* InAl3(BO3)4 in R32, no. 155: hybrid DFT (HSE06) optical permittivity ε_opt 3.11, n 1.76, birefringence Δn 0.088, electronic zero-frequency reflectivity R(0) 0.076, clamped-ion polarisability 17.3 Å³ per formula unit
* Yb2Co3O8 in C2, no. 5: r²SCAN+U NV (300 K) 4.3e+20 cm⁻³, VB1–VB2 splitting in the spin channel of the VBM 0.04 eV, energy offset to the valence-band maximum of the other spin channel 0.12 eV